MoSi2-type Ti2Pd (I4/mmm) by r²SCAN => relative increase in electrical resistivity with temperature at 300 K 0.37 % per K, 77 K resistivity 2.4 μΩ cm, lowest 8 nm nanowire resistivity among the three axes at 300 K 26 μΩ cm, electronic mean free path λ at T = 300 K weighted by contribution to the current 7.8 nm, Drude lifetime τD at T = 300 K 15 fs, electronic thermal conductivity from the Wiedemann–Franz law at 300 K 47 W/mK
PrNi2B2C (I4/mmm) by r²SCAN => relative increase in electrical resistivity with temperature at 300 K 0.42 % per K, 77 K resistivity 1.9 μΩ cm, lowest 8 nm nanowire resistivity among the three axes at 300 K 25 μΩ cm, electronic mean free path λ at T = 300 K weighted by contribution to the current 7.9 nm, Drude lifetime τD at T = 300 K 13 fs, electronic thermal conductivity from the Wiedemann–Franz law at 300 K 45 W/mK
Ca2Pt3ZnSi4 (P-4m2) by PBEsol with spin–orbit coupling => relative increase in electrical resistivity with temperature at 300 K 0.37 % per K, 77 K resistivity 4.5 μΩ cm, lowest 8 nm nanowire resistivity among the three axes at 300 K 33 μΩ cm, electronic mean free path λ at T = 300 K weighted by contribution to the current 5.4 nm, Drude lifetime τD at T = 300 K 7.8 fs, electronic thermal conductivity from the Wiedemann–Franz law at 300 K 28 W/mK
HoRh2B2C (I4/mmm) by r²SCAN => relative increase in electrical resistivity with temperature at 300 K 0.40 % per K, 77 K resistivity 2.6 μΩ cm, lowest 8 nm nanowire resistivity among the three axes at 300 K 31 μΩ cm, electronic mean free path λ at T = 300 K weighted by contribution to the current 7.8 nm, Drude lifetime τD at T = 300 K 11 fs, electronic thermal conductivity from the Wiedemann–Franz law at 300 K 38 W/mK
Ti2BN (Cmcm) by r²SCAN => relative increase in electrical resistivity with temperature at 300 K 0.45 % per K, 77 K resistivity 1.9 μΩ cm, lowest 8 nm nanowire resistivity among the three axes at 300 K 37 μΩ cm, electronic mean free path λ at T = 300 K weighted by contribution to the current 6.5 nm, Drude lifetime τD at T = 300 K 12 fs, electronic thermal conductivity from the Wiedemann–Franz law at 300 K 26 W/mK
Sc5Bi4Se (I4/mmm) by r²SCAN => relative increase in electrical resistivity with temperature at 300 K 0.35 % per K, 77 K resistivity 12 μΩ cm, lowest 8 nm nanowire resistivity among the three axes at 300 K 92 μΩ cm, electronic mean free path λ at T = 300 K weighted by contribution to the current 8.2 nm, Drude lifetime τD at T = 300 K 12 fs, electronic thermal conductivity from the Wiedemann–Franz law at 300 K 12 W/mK
ZrCuGe2 (P4/nmm) by r²SCAN => relative increase in electrical resistivity with temperature at 300 K 0.37 % per K, 77 K resistivity 3.2 μΩ cm, lowest 8 nm nanowire resistivity among the three axes at 300 K 36 μΩ cm, electronic mean free path λ at T = 300 K weighted by contribution to the current 6.7 nm, Drude lifetime τD at T = 300 K 9.6 fs, electronic thermal conductivity from the Wiedemann–Franz law at 300 K 31 W/mK
Pt2Ge (I4/mmm) by PBEsol with spin–orbit coupling => relative increase in electrical resistivity with temperature at 300 K 0.35 % per K, 77 K resistivity 1.5 μΩ cm, lowest 8 nm nanowire resistivity among the three axes at 300 K 15 μΩ cm, electronic mean free path λ at T = 300 K weighted by contribution to the current 21 nm, Drude lifetime τD at T = 300 K 16 fs, electronic thermal conductivity from the Wiedemann–Franz law at 300 K 100 W/mK
Pd2CuZn3 (P4/mmm) by r²SCAN => relative increase in electrical resistivity with temperature at 300 K 0.35 % per K, 77 K resistivity 1.1 μΩ cm, lowest 8 nm nanowire resistivity among the three axes at 300 K 20 μΩ cm, electronic mean free path λ at T = 300 K weighted by contribution to the current 19 nm, Drude lifetime τD at T = 300 K 16 fs, electronic thermal conductivity from the Wiedemann–Franz law at 300 K 120 W/mK
Mg3Ir (P63cm) by PBEsol with spin–orbit coupling => relative increase in electrical resistivity with temperature at 300 K 0.36 % per K, 77 K resistivity 2.5 μΩ cm, lowest 8 nm nanowire resistivity among the three axes at 300 K 25 μΩ cm, electronic mean free path λ at T = 300 K weighted by contribution to the current 14 nm, Drude lifetime τD at T = 300 K 20 fs, electronic thermal conductivity from the Wiedemann–Franz law at 300 K 50 W/mK
Sr2Pd4Ga3Al (P-4m2) by r²SCAN => relative increase in electrical resistivity with temperature at 300 K 0.35 % per K, 77 K resistivity 6.1 μΩ cm, lowest 8 nm nanowire resistivity among the three axes at 300 K 38 μΩ cm, electronic mean free path λ at T = 300 K weighted by contribution to the current 5.2 nm, Drude lifetime τD at T = 300 K 6.9 fs, electronic thermal conductivity from the Wiedemann–Franz law at 300 K 25 W/mK
Cu7Ge (Fm-3m) by r²SCAN => relative increase in electrical resistivity with temperature at 300 K 0.36 % per K, 77 K resistivity 1.0 μΩ cm, lowest 8 nm nanowire resistivity among the three axes at 300 K 22 μΩ cm, electronic mean free path λ at T = 300 K weighted by contribution to the current 19 nm, Drude lifetime τD at T = 300 K 20 fs, electronic thermal conductivity from the Wiedemann–Franz law at 300 K 120 W/mK
Sr5Al9 (R-3m) by r²SCAN => relative increase in electrical resistivity with temperature at 300 K 0.38 % per K, 77 K resistivity 5.3 μΩ cm, lowest 8 nm nanowire resistivity among the three axes at 300 K 47 μΩ cm, electronic mean free path λ at T = 300 K weighted by contribution to the current 6.4 nm, Drude lifetime τD at T = 300 K 12 fs, electronic thermal conductivity from the Wiedemann–Franz law at 300 K 18 W/mK
Nb5Si3 (I4/mcm) by r²SCAN => relative increase in electrical resistivity with temperature at 300 K 0.39 % per K, 77 K resistivity 2.7 μΩ cm, electronic mean free path λ at T = 300 K weighted by contribution to the current 7.5 nm, Drude lifetime τD at T = 300 K 14 fs, electronic thermal conductivity from the Wiedemann–Franz law at 300 K 29 W/mK, plasma energy ħω_p 3.7 eV
TaGa3 (I4/mmm) by PBEsol with spin–orbit coupling => relative increase in electrical resistivity with temperature at 300 K 0.36 % per K, 77 K resistivity 6.4 μΩ cm, lowest 8 nm nanowire resistivity among the three axes at 300 K 94 μΩ cm, electronic mean free path λ at T = 300 K weighted by contribution to the current 16 nm, Drude lifetime τD at T = 300 K 26 fs, electronic thermal conductivity from the Wiedemann–Franz law at 300 K 19 W/mK
rammelsbergite (NiAs2) by r²SCAN => relative increase in electrical resistivity with temperature at 300 K 0.38 % per K, 77 K resistivity 2.1 μΩ cm, lowest 8 nm nanowire resistivity among the three axes at 300 K 28 μΩ cm, electronic mean free path λ at T = 300 K weighted by contribution to the current 12 nm, Drude lifetime τD at T = 300 K 18 fs, electronic thermal conductivity from the Wiedemann–Franz law at 300 K 46 W/mK